DFT results

Task: estimate the r2SCAN+rVV10 result for PtSi(101) (Pnma) on a Sb2Te3(0001) (R-3m) substrate.
Answer: shortest distance across the interface 2.68 Å and potential step due to the interface dipole 0.65 eV

Task: estimate the r2SCAN+rVV10 result for HfO2(001) (P42/nmc) on a Cu3TaSe4(100) (P-43m) substrate.
Answer: shortest distance across the interface 1.90 Å

Task: estimate the r2SCAN+rVV10 result for NbP(103) (I41md) on an InF3(10-14) (R-3c) substrate, coincidence cell 2.
Answer: shortest distance across the interface 2.10 Å and potential step due to the interface dipole -0.858 eV

Q: What does r2SCAN+rVV10 give for Fm-3m Al(111) on R-3m RbLuO2(10-14)?
A: The shortest distance across the interface is 1.81 Å and the potential step due to the interface dipole is 2.91 eV.

Task: estimate the r2SCAN+rVV10 result for Pbcn Mo2C(010) on R3m InGaZnO4(11-20).
Answer: shortest distance across the interface 2.06 Å and potential step due to the interface dipole 0.446 eV

Task: estimate the r2SCAN+rVV10 result for Pt(110) (Fm-3m) on a TiP2S6(100) (Fdd2) substrate.
Answer: shortest distance across the interface 2.18 Å and potential step due to the interface dipole 0.225 eV

Task: estimate the r2SCAN+rVV10 result for Bi(01-12) (R-3m) on a La2SiO5(100) (P21/c) substrate.
Answer: shortest distance across the interface 2.27 Å and potential step due to the interface dipole 0.997 eV

Task: estimate the r2SCAN+rVV10 result for Fddd BaAu2P4(001) on P-4m2 AlInP2(112) [zincblende (110)].
Answer: shortest distance across the interface 2.23 Å

Q: What does r2SCAN+rVV10 give for NbP(001) (I41md) on a ZrC(100) (Fm-3m) substrate?
A: The shortest distance across the interface is 2.14 Å.

Q: What does r2SCAN+rVV10 give for SiO2(10-10) (P3221) on a ZnF2(101) (P42/mnm) substrate?
A: The shortest distance across the interface is 1.63 Å.

Task: estimate the r2SCAN+rVV10 result for ThP(100) (Fm-3m) on a LaInO3(001) (Pnma) substrate.
Answer: shortest distance across the interface 2.17 Å and potential step due to the interface dipole -0.15 eV

Task: estimate the r2SCAN+rVV10 result for LaH2(110) (Fm-3m) on a Sc2O3(110) (Ia-3) substrate.
Answer: shortest distance across the interface 2.09 Å and potential step due to the interface dipole -0.09 eV

Q: What does r2SCAN+rVV10 give for Ir(110) (Fm-3m) on a ZnS(110) (F-43m) substrate?
A: The shortest distance across the interface is 2.25 Å and the potential step due to the interface dipole is 0.451 eV.

Task: estimate the r2SCAN+rVV10 result for C(100) (Fd-3m) on a SiGe(110) (F-43m) substrate.
Answer: shortest distance across the interface 1.81 Å

Task: estimate the r2SCAN+rVV10 result for PtSn(10-10) (P63/mmc) on an InSe(0001) (P-6m2) substrate.
Answer: shortest distance across the interface 3.04 Å and potential step due to the interface dipole 0.10 eV

Task: estimate the r2SCAN+rVV10 result for Fm-3m ZrC(100) on I-42d MgGeP2(110).
Answer: shortest distance across the interface 1.81 Å and potential step due to the interface dipole -0.13 eV

Task: estimate the r2SCAN+rVV10 result for Nb2GaC(0001) (P63/mmc) on a RbLuSe2(0001) (R-3m) substrate.
Answer: shortest distance across the interface 3.73 Å and potential step due to the interface dipole 3.12 eV

Q: What does r2SCAN+rVV10 give for NiSi2(110) (Fm-3m) on a NbAs(001) (I41md) substrate, coincidence cell 3?
A: The shortest distance across the interface is 2.47 Å.

Q: What does r2SCAN+rVV10 give for VH2(111) (Fm-3m) on a NiCl2(0001) (R-3m) substrate?
A: The shortest distance across the interface is 2.96 Å and the potential step due to the interface dipole is -0.565 eV.

Task: estimate the r2SCAN+rVV10 result for TiRu(100) (Pm-3m) on an Ag2SiS3(001) (P21/c) substrate.
Answer: shortest distance across the interface 2.47 Å and potential step due to the interface dipole 0.810 eV

Q: What does r2SCAN+rVV10 give for NbO(100) (Pm-3m) on a Zn2SnO4(001) (Imma) [spinel (100)] substrate?
A: The shortest distance across the interface is 2.09 Å and the potential step due to the interface dipole is -0.08 eV.

Q: What does r2SCAN+rVV10 give for Zr(10-10) (P63/mmc) on a Fe3Al2Si3(001) (P-1) substrate?
A: The shortest distance across the interface is 2.43 Å and the potential step due to the interface dipole is -0.62 eV.

Q: What does r2SCAN+rVV10 give for Fd-3m ScNi2(100) on P41212 TeO2(100)?
A: The shortest distance across the interface is 1.85 Å and the potential step due to the interface dipole is -1.24 eV.

Q: What does r2SCAN+rVV10 give for Fm-3m Ag(100) on P42/mnm SnO2(110)?
A: The shortest distance across the interface is 2.15 Å and the potential step due to the interface dipole is -1.73 eV.